Compound  Symmetry  Functional  Result
FeCrGeSe$_{4}$  No. 91  DFT (r2SCAN)  Fe 3d contribution to N(E$_{F}$) in states per eV per Fe atom 0.35; Cr 3d contribution to N(E$_{F}$) in states per eV per Cr atom 0.11; Ge 4s contribution to N(E$_{F}$) in states per eV per Ge atom 0.18; Ge 4p contribution to N(E$_{F}$) in states per eV per Ge atom 0.013; Se 4p contribution to N(E$_{F}$) in states per eV per Se atom 0.12
Ba$_{3}$Sc$_{2}$O$_{6}$  No. 139  DFT (r2SCAN)  Ba RMS displacement per axis at 0 K 0.036 Å; Sc RMS displacement per axis at 0 K 0.040 Å; O RMS displacement per axis at 0 K 0.064 Å